DFT results

We ran MS2 on lacunar spinel GaNb4S8 and found that its net moment m per formula unit is 0.00 Bohr magnetons.